Computed values

Crystal, Space group, Functional, States at the Fermi level [per eV per atom]
YTaSn, P4/nmm, r²SCAN, 0.39
orthorhombic MgCu2Ag, Pmmn, r²SCAN, 0.27
hexagonal Y4SnC2S, P-6m2, r²SCAN, 0.16
rhombohedral CaY3In4, R-3m, r²SCAN, 0.50
trigonal PdGeIrO6, P-31c, r²SCAN, 0.29
hexagonal Ti6FeSn2, P-62m, r²SCAN, 0.60
orthorhombic Cr3RuIr4, Pmma, r²SCAN, 0.69
monoclinic Tl3InSe2, C2/m, r²SCAN+rVV10, 0.14